Task: estimate the r²SCAN+rVV10 result for PaTe2Br2 (C2/m).
Answer: band centre from the Fermi level (filled shells, Te 5p) -2.69 eV, electrons per atom (filled shells, Br 4p) 5.2 and band centre from the Fermi level (filled shells, Br 4p) -4.15 eV